DFT results

formula & space group & method & calculated E$_g$ (one spin channel) [eV] \\
\hline
Li$_7$FeN$_4$ & P2$_1$/m & HSE06 hybrid DFT & 2.19 \\
Li3Cr2UTe6 & C2/m & HSE06 hybrid DFT & 1.98 \\
CsCuCmS$_3$ & Cmcm & HSE06 hybrid DFT & 3.96 \\
SrCa$_7$Mn$_7$TiO$_{23}$ & P1 & HSE06 hybrid DFT & 3.67 \\